DFT results

[r2SCAN] Cu-Au-Zn compound Cu₅Au₂Zn (I4/mmm) (remark: elastically unstable): elastic stiffness C11 = 241 GPa, elastic stiffness C12 = 63.1 GPa, elastic stiffness C13 = 150 GPa, elastic stiffness C33 = 176 GPa, elastic stiffness C44 = 82.1 GPa, elastic stiffness C66 = -5.1 GPa
[PBEsol] Co-Al compound CoAl₃ (P4₂/mnm): elastic modulus C33 = 157.0 GPa, elastic modulus C44 = 97.62 GPa, ν_VRH = 0.226, speed of sound (longitudinal, polycrystalline) = 7.593 km s⁻¹, S-wave velocity of the polycrystalline material = 4.516 km s⁻¹, elastic Debye temperature θD = 604.4 K
[r2SCAN] ordered InAs₀.₂₅P₀.₇₅ (Pm3̄m), +1% [110] uniaxial strain: theoretical band gap Eg = 0.00 eV
[r2SCAN] a-Al₂O₃/IrTi interface (remark: a learned potential made the glass): Φm of the separated electrode = 3.563 eV, unrelaxed W_sep = 2.646 J/m2
[r2SCAN+rVV10] manganese tin selenide MnSnSe₄ (P2/m) (remark: without LO-TO splitting): top zone-centre optical mode = 278 cm⁻¹
[r2SCAN+U] Sr6InCr(BO3)6 (R-3), at 300 K: a-axis lattice thermal conductivity = 2.6 W m-1 K-1, κL,b = 2.6 W m-1 K-1, κL,c = 3.1 W m-1 K-1
[r2SCAN+rVV10] Ag1 B12 H12 (P1̄): hole effective mass at 5° from the normal to the ac plane = 3.2 m_0, m* of holes at 5° from the a-axis = 8.2 m_0
[PBEsol] gold cadmium aluminum telluride AuCd₂AlTe₄ (I4̄2m): bulk elastic modulus = 48 GPa